Simulation summary

When Ti6SnBi [Amm2] is calculated with DFT-r2SCAN, the hull distance is 15 meV atom⁻¹, the cohesive energy is 4.46 eV atom⁻¹, the D(E_F) is 0.57 per eV per atom, the unenhanced Sommerfeld coefficient γ is 10.72 mJ/(mol K²), the ρ is 6.96 g cm⁻³ and the formation enthalpy with spin-orbit coupling is -0.235 eV atom⁻¹.

We ran DFT-r2SCAN on Gd₃Ru₄Ge₁₃ [Pm-3n] and found that its hull distance is 66 meV atom⁻¹, its cohesive energy is 4.79 eV atom⁻¹, its D(E_F) is 0.34 per eV per atom, its unenhanced Sommerfeld coefficient γ is 16.0 mJ/(mol K²) and its ρ is 8.24 g cm⁻³.

We ran DFT-r2SCAN on YCo₆Ga₆ [Immm] and found that its hull distance is 0.0 meV atom⁻¹, its cohesive energy is 4.12 eV atom⁻¹, its D(E_F) is 0.48 per eV per atom, its unenhanced Sommerfeld coefficient γ is 14.8 mJ/(mol K²) and its ρ is 8.00 g cm⁻³.

When Be [P6₃/mmc] is calculated with DFT-r2SCAN, the hull distance is 0.0 meV atom⁻¹, the cohesive energy is 3.80 eV atom⁻¹, the D(E_F) is 0.06 per eV per atom, the unenhanced Sommerfeld coefficient γ is 0.13 mJ/(mol K²) and the ρ is 1.89 g cm⁻³. In the lab, it shows a cohesive energy of 3.33 eV per atom (sublimation energy), a Sommerfeld coefficient of 0.171 mJ/(mol K²) and a density of 1.83 g/cm³ (wire).

We ran DFT-r2SCAN on AmZnPO [R-3m] and found that its hull distance is 0.0 meV atom⁻¹, its cohesive energy is 4.27 eV atom⁻¹, its D(E_F) is 0.38 per eV per atom, its unenhanced Sommerfeld coefficient γ is 3.52 mJ/(mol K²), its ρ is 8.55 g cm⁻³ and its formation enthalpy with spin-orbit coupling is -1.815 eV atom⁻¹.

When Ag2Zn5 [C2/m] is calculated with DFT-r2SCAN, the hull distance is 34 meV atom⁻¹, the cohesive energy is 1.88 eV atom⁻¹, the D(E_F) is 0.20 per eV per atom, the unenhanced Sommerfeld coefficient γ is 3.36 mJ/(mol K²) and the ρ is 8.66 g cm⁻³.

When Mg3Ni9C2P [P-3m1] is calculated with DFT-r2SCAN, the hull distance is 68 meV atom⁻¹, the cohesive energy is 4.58 eV atom⁻¹, the D(E_F) is 0.43 per eV per atom, the unenhanced Sommerfeld coefficient γ is 15.2 mJ/(mol K²) and the ρ is 6.15 g cm⁻³.

We ran DFT-r2SCAN on TiTaCuAu [P4mm] and found that its hull distance is 48 meV atom⁻¹, its cohesive energy is 5.18 eV atom⁻¹, its D(E_F) is 0.40 per eV per atom, its unenhanced Sommerfeld coefficient γ is 3.76 mJ/(mol K²), its ρ is 12.89 g cm⁻³ and its formation enthalpy with spin-orbit coupling is -0.214 eV atom⁻¹.